First-principles data

According to r²SCAN, Au<sub>4</sub>Cu<sub>2</sub>Pd<sub>5</sub> (space group C2/m) has a d<sub>NN</sub>(Au–Au) of 2.70 Å, a d<sub>NN</sub>(Pd–Cu) of 2.70 Å, a d<sub>NN</sub>(Pd–Pd) of 2.71 Å and a d<sub>NN</sub>(Pd–Au) of 2.75 Å.

According to r²SCAN, strontium hafnium sulfide (space group C2/m) has a d<sub>NN</sub>(Hf–S) of 2.42 Å and a d<sub>NN</sub>(Sr–S) of 3.00 Å.

According to r²SCAN, Ag<sub>5</sub>SF<sub>4</sub> (space group I4/m) has a d<sub>NN</sub>(Ag–F) of 2.26 Å and a d<sub>NN</sub>(Ag–S) of 2.46 Å.

According to r2SCAN+rVV10, GdErO2Br2 (space group P4mm) has a d<sub>NN</sub>(Er–O) of 2.20 Å, a d<sub>NN</sub>(Gd–O) of 2.25 Å, a d<sub>NN</sub>(Gd–Br) of 3.15 Å and a d<sub>NN</sub>(Er–Br) of 3.16 Å.

According to r2SCAN+U+rVV10, TcNiBr<sub>6</sub> (space group P-31m) has a d<sub>NN</sub>(Tc–Br) of 2.52 Å and a d<sub>NN</sub>(Ni–Br) of 2.55 Å.

According to r2SCAN+rVV10, Bi<sub>2</sub>In<sub>4</sub>Ba (space group P4<sub>2</sub>/mnm) has a d<sub>NN</sub>(In–In) of 3.09 Å, a d<sub>NN</sub>(In–Bi) of 3.12 Å and a d<sub>NN</sub>(Ba–Bi) of 3.73 Å.

According to r²SCAN, Al<sub>3</sub>MgSc<sub>5</sub> (space group P6<sub>3</sub>/mcm) has a d<sub>NN</sub>(Sc–Al) of 2.83 Å, a d<sub>NN</sub>(Mg–Mg) of 3.03 Å and a d<sub>NN</sub>(Sc–Sc) of 3.03 Å.

At the r2SCAN+U level, SnTiMn<sub>2</sub>O<sub>6</sub> (space group R3) shows a d<sub>NN</sub>(Ti–O) of 1.92 Å, a d<sub>NN</sub>(Sn–O) of 2.02 Å and a d<sub>NN</sub>(Mn–O) of 2.09 Å.

At the r²SCAN level, PmLiGeO<sub>4</sub> (space group Pbcn) shows a d<sub>NN</sub>(Ge–O) of 1.75 Å, a d<sub>NN</sub>(Li–O) of 1.98 Å and a d<sub>NN</sub>(Pm–O) of 2.35 Å.

At the r²SCAN level, Rh<sub>2</sub>La<sub>7</sub>Ge<sub>2</sub> (space group Imm2) shows a d<sub>NN</sub>(La–Rh) of 2.68 Å and a d<sub>NN</sub>(La–Ge) of 3.10 Å.

According to r²SCAN, NbPrBa<sub>2</sub>O<sub>6</sub> (space group P2<sub>1</sub>/c) has a d<sub>NN</sub>(Nb–O) of 2.00 Å, a d<sub>NN</sub>(Pr–O) of 2.37 Å and a d<sub>NN</sub>(Ba–O) of 2.70 Å.

At the r2SCAN+rVV10 level, C<sub>9</sub>H<sub>9</sub>Br<sub>3</sub> (space group P-1) shows a d<sub>NN</sub>(C–H) of 1.09 Å, a d<sub>NN</sub>(C–C) of 1.40 Å and a d<sub>NN</sub>(C–Br) of 1.91 Å.